Crystal & Space group & Theory & Net moment [μB/formula unit] \\
\hline
ZnBe(SeCN)$_{4}$ & P2$_{1}$ & r²SCAN & 0.00 \\